r²SCAN gives hexagonal Hg₂Nd in P6/mmm, #191 a net magnetic moment excluding 4f moments of 0.00 μB per formula unit. r²SCAN predicts that orthorhombic GaEr in Cmcm, #63 has a net magnetic moment excluding 4f moments of 0.22 μB per formula unit, a magnetisation excluding the 4f contribution of 0.057 T and a percent spin polarization at the Fermi level excluding 4f moments of 35. r²SCAN gives tetragonal CoNdGe in P4/nmm, #129 a net magnetic moment excluding 4f moments of 0.00 μB per formula unit. r²SCAN predicts that Sm5Ga3 in I4/mcm has a net magnetic moment excluding 4f moments of 1.07 μB per formula unit, a magnetisation excluding the 4f contribution of 0.058 T and a percent spin polarization at the Fermi level excluding 4f moments of 5. r²SCAN gives Dy6Mn23 in Fm-3m a net magnetic moment excluding 4f moments of 34.89 μB per formula unit, a magnetisation excluding the 4f contribution of 0.79 T and a percent spin polarization at the Fermi level excluding 4f moments of 82.